DFT results

Calculations on TiVF6 [Fm-3m] with r²SCAN+U (remark: has imaginary modes) yield a softest phonon mode frequency (negative if unstable) of -32 cm^-1, a high-frequency edge of the phonon DOS of 636 cm^-1 and a maximum ωLO(Γ) of 636 cm^-1.

Calculations on PbEr2S4 [Pnma] with r2SCAN yield a 44 component of the elastic stiffness tensor in Voigt notation of 40.2 GPa, a 55 component of the elastic stiffness tensor in Voigt notation of 21.9 GPa and a 66 component of the elastic stiffness tensor in Voigt notation of 20.3 GPa.

With r2SCAN, we obtain for Ba3Mg4Zn4 [Immm] a width of the photon-energy range with hyperbolic dispersion of 0.00 eV and a mean imaginary part of the interband dielectric function from 800 to 2500 nm of 38.

With r²SCAN with HSE06 band edges, we obtain for nickel substituting for tantalum in KNaSmTaO₅ [P4/nmm] (growth conditions most conducive to defect formation) (remark: further charges may be stable) a defect formation energy at the valence band maximum (q = 0) of 1.92 eV, a defect formation energy at the valence band maximum (q = -1) of 3.37 eV, a defect formation energy at the valence band maximum (q = -2) of 6.09 eV, a defect formation energy at the valence band maximum (q = -3) of 10.00 eV and a defect formation energy at the valence band maximum (q = -4) of 15.63 eV.

With SCAN+rVV10, we obtain for VFe₂S₄ [Pm] (remark: doubtful: it includes the strain energy of another functional's geometry) a mixing energy relative to V₃S₄ and Fe₃S₄ in the P63/m structure of 29.19 meV/atom.

With r2SCAN, we obtain for Cu₂PdGeSe₄ [I-42m] a ħω_p of 2.63 eV, a Fermi velocity vF (rms) of 3.12 ×10⁵ m/s, an interconnect figure of merit ρλ of 24.7 ×10⁻¹⁶ Ω m², a min. plasma freq. of 2.41 eV, a maximum plasma frequency of 2.73 eV and a ρ0λ along the best axis of 23.7 ×10⁻¹⁶ Ω m².

With r²SCAN+rVV10, we obtain for LaInBr [R-3m] an EFG Vzz (La) of 5.46 ×10²¹ V/m², a ηQ(La) of 0.00, a modulus of the lanthanum nuclear quadrupole coupling e²Qq/h of 27.2 MHz, a highest-frequency La NQR line of 5.83 MHz, an EFG Vzz (In) of -2.87 ×10²¹ V/m² and a ηQ(In) of 0.00.

Calculations on TaRhSn [F-43m] with r²SCAN + spin-orbit coupling (remark: The undoped crystal's own electrons and holes change the coefficient by 10 μV/K or more up to 10¹⁸ per cm³ at 900 K, and the second set's often at heavier doping and lower temperature too. Those values hang on the gap, and on giving electrons and holes the same relaxation time. HSE06 gives these bands a gap of 1.45 eV) yield an intrinsic carrier conc. (T = 600 K) of 2.6e+15 cm⁻³ and an intrinsic carrier conc. (T = 900 K) of 2.5e+17 cm⁻³.

With r2SCAN, we obtain for the (110) SiO₂ surface [Cc] (outermost layer O, subsurface Si, from the bulk band edges) a surface ionization potential (IP) of 8.60 eV. In experiments on SiO2 (amorphous), the surface ionisation energy is 9.4 eV.

With r2SCAN, we obtain for YMg₂Ti₃S₈ [R-3m] a net magnetization of 0.00 μB per atom.

With r²SCAN+rVV10 shifted to the HSE06 gap, we obtain for KAcTeSe [R3m] a refractive index for 589 nm light polarised normal to the c axis of 2.49 and a RI at 589 nm (along c) of 2.33.

Calculations on Sb₄TeS₂ [R-3m] with r²SCAN+rVV10 yield a density of 5.74 g/cm³, a decomposition energy ΔEd (compound minus competing phases) of 84 meV/atom, a cohesive energy (E_coh) of 2.93 eV/atom and a density of states at the Fermi energy of 0.05 per eV per atom.

Calculations on ErBiGeO₅ [Pbca] with r²SCAN shifted to the HSE06 gap (remark: 4f levels left out) yield a direct absorption onset at α = 1 μm⁻¹ of 5.01 eV, a calculated absorption onset relative to the band gap of 0.20 eV, a direct absorption onset at α = 10 μm⁻¹ of 5.18 eV, a direct optical absorption coefficient α at λ = 589 nm of 0.00 per μm and an ideal solar cell efficiency η (thickness L = 0.5 μm, direct absorption) of 0.0 %.

With r²SCAN+rVV10, we obtain for Rb₃Y₂SbTe₆ [C2/m] a hull distance of 2 meV/atom, a cohesive energy (E_coh) of 3.72 eV/atom, a density of 4.96 g/cm³ and a formation energy with SOC of -1.298 eV/atom.

Calculations on Hf₂N₂S [I4/mmm] with r2SCAN yield a lowest Γ-point phonon frequency excluding acoustic modes (imaginary reported as negative) of 35.86 cm^-1.

Calculations on tin substituting for antimony in trigonal SbI₃ (chemical potential limit: equilibrium with host decomposition phases) with r²SCAN+rVV10 with HSE06 band edges yield a defect formation energy at the valence band maximum (q = +1) of -0.12 eV, a defect formation energy at the valence band maximum (q = 0) of 0.42 eV and a defect formation energy at the valence band maximum (q = -1) of 1.33 eV.

With r2SCAN, we obtain for CaNi₂GeAs [I4mm] a bulk elastic modulus of 98 GPa.

With r²SCAN+U, we obtain for FeGaIrO₆ [P-31c] a net magnetization of 0.00 μB per atom.

Calculations on AlHfPd₂ [P4/mmm] with PBEsol yield a lowest Γ-point phonon frequency excluding acoustic modes (imaginary reported as negative) of 109.8 cm^-1.

Calculations on V₃As₂ [P4/m] (-4.5% (110) biaxial strain) with r2SCAN (remark: doubtful) yield a net magnetization of 0.18 μB per atom.

Calculations on gallium substituting for cobalt in Mn₂CoAl [F-43m] (1 out of 8) with r2SCAN (remark: doubtful: the run may have ended in a false, metastable or unconverged electronic or spin state) yield a cell length a of 5.985 Å, an average distance from the dopant site to its 8 nearest neighbors of 2.695 Å and a relative change in volume per atom of 3.935 %.

Calculations on CuSO4 [Pnma] (at 600 K) with r2SCAN yield a phonon frequency at which cumulative κ_lat reaches 50% of the total of 64 cm^-1 and a phonon frequency at which cumulative κ_lat reaches 90% of the total of 291 cm^-1.

Calculations on CeYH₂Br₄ [P-6m2] with r²SCAN+rVV10 shifted to the HSE06 gap yield a direct absorption onset at α = 1 μm⁻¹ of 3.96 eV, a calculated absorption onset relative to the band gap of 0.02 eV, a direct absorption onset at α = 10 μm⁻¹ of 3.97 eV, a direct optical absorption coefficient α at λ = 589 nm of 0.00 per μm and an ideal solar cell efficiency η (thickness L = 0.5 μm, direct absorption) of 0.0 %.

With r2SCAN, we obtain for SrIrAlSi₂ [I-4m2] an average Sr Bader charge of 1.32 e, an average Ir Bader charge of -1.70 e, an average Al Bader charge of 1.98 e and an average Si Bader charge of -0.80 e.